YNi/InGaP₂(110) interface
functional: DFT-r2SCAN
interfacial energy: -1.56 J m⁻²

NiAl/Si(111) interface
functional: DFT-r2SCAN
interfacial energy: 1.04 J m⁻²

Nb₃Ga/AlSb(110) interface
functional: DFT-r2SCAN
interfacial energy: 0.77 J m⁻²

V₃Ir/Ga₂AsSb(001) interface
functional: DFT-r2SCAN
interfacial energy: 1.49 J m⁻²

VH₂/GaN(10-10) interface
functional: DFT-r2SCAN
interfacial energy: 2.41 J m⁻²

TaB/H-terminated diamond(100) interface
functional: DFT-r2SCAN
interfacial energy: 3.39 J m⁻²

Ti₅Si₃/Si(111) interface, with interfacial Hf
functional: DFT-r2SCAN
interfacial energy: 0.70 J m⁻²

ZrOs₂/GaSb(110) interface
functional: DFT-r2SCAN
interfacial energy: 0.73 J m⁻²

HfC/GaN(10-10) interface
functional: DFT-r2SCAN
interfacial energy: 1.49 J m⁻²

NiSi/Si(110) interface, with interfacial Li
functional: DFT-r2SCAN
interfacial energy: 1.04 J m⁻²

Au on InP(110)
functional: DFT-r2SCAN
interfacial energy: 0.51 J m⁻²

Zr3Si2 on CdSe(000-1)
functional: DFT-r2SCAN
interfacial energy: -0.27 J m⁻²

Ni3Si on AlGaN2(10-10)
functional: DFT-r2SCAN
interfacial energy: 2.17 J m⁻²

ZrOs/AlGaN₂(10-10) interface
functional: DFT-r2SCAN
interfacial energy: 0.88 J m⁻²

ZrAl₃/SiGe(100) interface
functional: DFT-r2SCAN
interfacial energy: 0.57 J m⁻²

WSi₂/Si(100) interface, with interfacial Sn
functional: DFT-r2SCAN
interfacial energy: 1.72 J m⁻²